Calculations on the B-O pair (BSi–ON) in β-Si$_{3}$N$_{4}$ with HSE06 (remark: the host may rearrange around O_N(0)) yield a binding energy (positive if they attract) (between neutral defects) of 5.25 eV.